First-principles data

Formula  Space group  Functional  Result
orthorhombic CoMnAs  Pmm2, #25  PET-OMat-S (machine-learned potential)  cell volume V (Z = 2) 79.09 Å³
trigonal Ni<sub>3</sub>CuFe<sub>8</sub>  P-3m1, #164  EAM (force field)  volume of the unit cell 138.3 Å³; number of atoms in the cell 12; volume per atom 11.53 Å³
La2PtPdP2  P-6m2  SOGGA  unit-cell volume (6 atoms) 121.2 Å³; volume per atom 20.21 Å³
monoclinic Sr<sub>4</sub>CdO<sub>5</sub>  C2/m, #12  PBEsol  unit cell volume 321.3 Å³; number of atoms in the cell 20
Sc8Si4S5  C2/m  r2SCAN  cell volume V 716.0 Å³; number of formula units Z 2; volume per atom 21.06 Å³
monoclinic Ga<sub>2</sub>ZnTe<sub>4</sub>  C2, #5  PET-MAD-S 1.6 (machine-learned potential)  conventional cell volume (14 atoms) 429.4 Å³
BaSrAu2Sn  C2  PET-MAD-S 1.6 (machine-learned potential)  cell volume V (10 atoms) 289.4 Å³; volume per atom 28.94 Å³
rhombohedral Al<sub>2</sub>SrB<sub>2</sub>O<sub>7</sub>  R32, #155  SevenNet-l3i5 (machine-learned potential)  unit-cell volume (hexagonal axes, Z = 3) 515.7 Å³
trigonal VTiRb<sub>2</sub>Cl<sub>6</sub>  P-3m1, #164  r²SCAN+U+rVV10  unit cell volume (Z = 1) 260.1 Å³; volume per atom 26.01 Å³
spinel MgLu<sub>2</sub>Se<sub>4</sub>  -  r2SCAN  unit cell volume (Z = 8) 1502 Å³
trigonal Al<sub>4</sub>In<sub>2</sub>N<sub>3</sub>As<sub>3</sub>  P3m1, #156  r2SCAN  unit cell volume (Z = 1) 214.7 Å³
tetragonal AgMoHf<sub>2</sub>  P4/mmm, #123  vdW-DF3-opt1  cell volume V (Z = 1) 73.81 Å³
tetragonal AuCuK<sub>2</sub>Br<sub>6</sub>  I4/mmm, #139  r2SCAN  conventional cell volume (20 atoms) 614.7 Å³
hexagonal SnCu<sub>2</sub>Ag  P-6m2, #187  PET-OMat-S (machine-learned potential)  conventional cell volume 73.14 Å³; number of atoms in the cell 4
tetragonal PdS  -  OFR2  unit cell volume (Z = 8) 274.2 Å³; volume per atom 17.14 Å³
orthorhombic BaCO<sub>3</sub>  Pnma, #62  SevenNet-l3i5 (machine-learned potential)  cell volume 350.8 Å³; number of formula units Z 4